Computed values

According to MACE-MPA-0 (machine-learned potential), Cs$_{2}$ReCl$_{6}$ (cesium hexachlororhenate) (Fm-3m) has a unit cell volume (Z = 4) of 1207 Å³.
At the LDA level, HfTaN$_{2}$ (P-6m2) shows a unit cell volume of 42.49 Å³, a number of atoms in the cell of 4 and a volume per atom of 10.62 Å³.
According to GAM, Ba$_{2}$La$_{4}$SO$_{7}$ (R3m) has a unit cell volume (hexagonal axes) of 936.2 Å³, a number of formula units Z of 3 and a volume per atom of 22.29 Å³.
At the r2SCAN level, cubic rubidium hexaiodotellurate shows a unit cell volume (36 atoms) of 1630 Å³.